Computed values

Formula, Space group, Case, Theory, Remark, Result
rhombohedral Co₁₂ErB₆, "R3̄m, rhombohedral", -, r²SCAN, -, B0 218 GPa
orthorhombic GaKCs₂Sb₂, "Ibam, orthorhombic", -, r2SCAN+rVV10, -, computed lowest direct bandgap 1.27 eV
Ti2Te3S, Pm, -, r2SCAN+rVV10, -, DOS at the Fermi level (SOC included) 0.32 per eV per atom
Sc6SbO12, R-3, -, r²SCAN, -, net spin magnetic moment including spin–orbit interaction 1.00 μB per formula unit
LaAl3(BO3)4, R32, -, r²SCAN, -, lattice vibrational free energy at 50 K 107 meV per atom; lattice vibrational free energy at 100 K 106 meV per atom; lattice vibrational free energy at 200 K 102 meV per atom; lattice vibrational free energy at 298 K 92 meV per atom; lattice vibrational free energy at 600 K 33 meV per atom; lattice vibrational free energy at 1000 K -93 meV per atom
orthorhombic Cu₂SiSe₂S, "Cmc2₁, orthorhombic", p-type transport, r2SCAN + spin-orbit coupling, "The undoped crystal's own electrons and holes change the coefficient by 10 μV/K or more up to 10¹⁸ per cm³ at 900 K, and the second set's often at heavier doping and lower temperature too. Those values hang on the gap, and on giving electrons and holes the same relaxation time. r2SCAN usually makes a gap too narrow. HSE06 gives these bands a gap of 1.87 eV", Seebeck coefficient at 600 K and a carrier concentration of 1e+18 cm⁻³ 622 uV/K; Seebeck coefficient at 600 K and a carrier concentration of 1e+19 cm⁻³ 425 uV/K; Seebeck coefficient at 600 K and a carrier concentration of 1e+20 cm⁻³ 236 uV/K; Seebeck coefficient at 600 K and a carrier concentration of 1e+21 cm⁻³ 104 uV/K
amorphous Si61B33H6 at 2.066 g/cm³, -, -, r2SCAN+rVV10, a learned potential made the glass, "constant-volume specific heat (harmonic approximation, 100 K) 0.296 J/g·K; constant-volume specific heat (harmonic approximation, 150 K) 0.486 J/g·K; constant-volume specific heat (harmonic approximation, 200 K) 0.638 J/g·K; constant-volume specific heat (harmonic approximation, 250 K) 0.754 J/g·K; constant-volume specific heat (harmonic approximation, 300 K) 0.840 J/g·K; constant-volume specific heat (harmonic approximation, 400 K) 0.955 J/g·K"
W15Mo16Rh, F-43m, -, r²SCAN, -, cell volume per atom 15.7 Å³/atom
Rb2SnW3O12, C2, -, r2SCAN shifted to the HSE06 gap, -, static refractive index n(0) 1.98; ion-clamped dielectric constant 3.94; RI at 589 nm 2.04; zero-frequency electronic birefringence Δn(0) 0.069; birefringence Δn at 589 nm 0.077; Abbe number Vd 25
rhombohedral LaH₂Cl, "R3̄m, rhombohedral", "free-standing 2D crystal, 3L", PET-OMat-S+D3(BJ) (machine-learned potential), -, cleaving energy 0.29 J m⁻²
orthorhombic Sn₇C, "Pmm2, orthorhombic", uniaxial strain ∥ [001]: +1.5%, r²SCAN, -, frequency of the lowest Γ-point optical mode (negative values denote imaginary frequencies) 37.76 cm⁻¹
monoclinic Zr₂S₃Se, "C2/m, monoclinic", "free-standing 2D crystal, 1L", r2SCAN+rVV10, -, cleaving energy 0.26 J m⁻²
(0 1 0) monoclinic GaMn₂Ge surface, "P2₁, monoclinic", -, r²SCAN, -, specific surface energy 1.10 J m⁻²
monoclinic SnCaAu₂Se₂Te₂, "C2, monoclinic", -, HSE, "doubtful: the cells may differ in a second way, such as a distortion that only some of them made, so their differences needn't come from the stated change", computed energy gap 2.00 eV
tetragonal CdAg₂O₄, "I4₁/a, tetragonal", electrons as charge carriers, r2SCAN + spin-orbit coupling, "The undoped crystal's own electrons and holes change the coefficient by 10 μV/K or more up to 10¹⁹ per cm³ at 900 K, and the second set's often at heavier doping and lower temperature too. Those values hang on the gap, and on giving electrons and holes the same relaxation time. r2SCAN usually makes a gap too narrow. HSE06 gives these bands a gap of 2.15 eV", (PF/τ)_max (300 K) 7.7 ×10¹⁰ W/(m K² s); (PF/τ)_max (600 K) 19 ×10¹⁰ W/(m K² s); (PF/τ)_max (900 K) 28 ×10¹⁰ W/(m K² s)
rock salt strontium monotelluride, "Fm3̄m, cubic", 600 K, r2SCAN+rVV10, -, phonon frequency below which 50% of the heat is carried 59 cm⁻¹; phonon frequency below which 90% of the heat is carried 93 cm⁻¹
trigonal CoLaPoO₆, "P312, trigonal", -, PET-MAD-S 1.6 (machine-learned potential), -, frequency of the lowest Γ-point optical mode (negative values denote imaginary frequencies) 99.35 cm⁻¹
hexagonal In₃CuPd₂La₃, "P6̄2m, hexagonal", -, r²SCAN, -, imaginary dielectric function ε2 (interband only) at 3 eV 11; imaginary dielectric function ε2 (interband only) at 5 eV 7.4
(0 0 1) tetragonal AlZn₂LaGe surface, "P4/nmm, tetragonal", "outermost layer La, subsurface Ge", r²SCAN, -, work function 2.77 eV
monoclinic RuAuTe₄, "P2/m, monoclinic", -, r2SCAN+rVV10, -, bare plasma frequency ωpl 2.16 eV; RMS Fermi velocity 3.52 ×10⁵ m/s; bulk resistivity × electron mean free path 39.3 ×10⁻¹⁶ Ω m²; smallest principal plasma frequency 1.15 eV; max. plasma freq. 3.17 eV; product of resistivity and electron mean free path along the most favourable axis 19.1 ×10⁻¹⁶ Ω m²
orthorhombic Al₈Zn₃Sr₃, "Immm, orthorhombic", -, r²SCAN, -, average Bader volume of Sr 18.8 Å³; average Bader volume of Zn 22.3 Å³; average Bader volume of Al 21.8 Å³
hexagonal Ag₅La, "P6/mmm, hexagonal", -, r²SCAN, -, volume-normalized absorption cross section of a small nanosphere in water (400–700 nm) 35 μm²/μm³; volume-normalized absorption cross section of a small nanosphere in water (700–1350 nm) 4.9 μm²/μm³
tetragonal NbMgSc₂C, "P4/mmm, tetragonal", -, r²SCAN, -, imaginary dielectric function ε2 (interband only) at 3 eV 14; imaginary dielectric function ε2 (interband only) at 5 eV 8.2
hexagonal RaAlBO₃F₂, "P6̄2c, hexagonal", -, HSE, -, computed lowest direct bandgap 7.86 eV; bandgap calculated with spin–orbit coupling (SOC) 7.70 eV; computed minimum direct band gap with spin-orbit coupling 7.80 eV
hexagonal Zn₃CuTa₂, "P6₃/mmc, hexagonal", -, r²SCAN, -, computed energy gap 0.00 eV
monoclinic BaGe₇N₁₀, "Pc, monoclinic", -, HSE, -, enthalpy of formation -0.20 eV atom⁻¹
orthorhombic AtBr₂F, "Cmc2₁, orthorhombic", -, LDA, -, enthalpy of formation -0.79 eV atom⁻¹
LiBe2BO4, Pc, (010) surface, r²SCAN, -, specific surface energy 1.09 J m⁻²
K3NaSe4O10, Pm, -, GGA-PBEsol, -, cell volume per atom 18.2 Å³/atom
MnGa2Al6, P-62m, -, r²SCAN, -, magnetization 0.22 T; spin polarisation P(EF) 0.0 %
(0 1 0) monoclinic TiSmO₃Cl surface, "C2/m, monoclinic", "outermost layer TiSmO3Cl, subsurface TiSmO3Cl", r²SCAN, 4f levels left out, E − E_VBM of occupied surface states 0.50 eV; mean of the two principal surface stresses (tension positive) 1.0 N/m
chalcopyrite AISe, -, "point defect Ag_In, under the most favorable growth conditions for the defect", r2SCAN+rVV10 with HSE06 band edges, further charges may be stable, formation energy (EF = Eg/2) 1.09 eV